First-principles data

When tetragonal Mn₂FeGe₅ (P-4n2) is calculated with DFT-r2SCAN, the Mn–Ge nearest-neighbor distance is 2.40 Å and the Fe–Ge nearest-neighbor distance is 2.41 Å.
We ran DFT-r2SCAN on hexagonal Mg₂CoIn₃ (P6₃/mmc) and found that its Co–In nearest-neighbor distance is 2.69 Å and its Mg–In nearest-neighbor distance is 3.09 Å.
We ran DFT-r2SCAN on tetragonal PdAuZn₂ (P4/mmm) and found that its Pd–Zn nearest-neighbor distance is 2.63 Å and its Au–Zn nearest-neighbor distance is 2.73 Å.
We ran DFT-r2SCAN on Zn4V2O9 (P-3c1) and found that its V–O nearest-neighbor distance is 1.76 Å and its Zn–O nearest-neighbor distance is 1.94 Å.
When Sc6Fe2Zn (Immm) is calculated with DFT-r2SCAN, the minimum Fe–Fe interatomic distance is 2.20 Å, the Sc–Fe nearest-neighbor distance is 2.63 Å and the Sc–Zn nearest-neighbor distance is 2.84 Å.
When monoclinic C₈H₁₄B₂F₈N₂ (P2₁/c) is calculated with r²SCAN+rVV10, the C–H nearest-neighbor distance is 1.08 Å, the C–N nearest-neighbor distance is 1.34 Å and the B–F nearest-neighbor distance is 1.40 Å.
When triclinic Tb₆IrBr₁₀ (P-1) is calculated with r²SCAN+rVV10, the Tb–Ir nearest-neighbor distance is 2.63 Å and the Tb–Br nearest-neighbor distance is 2.80 Å.
We ran r²SCAN+rVV10 on orthorhombic Tl₂TcOF₅ (Fmm2) and found that its Tc–O nearest-neighbor distance is 1.74 Å, its Tc–F nearest-neighbor distance is 1.90 Å and its Tl–F nearest-neighbor distance is 2.94 Å.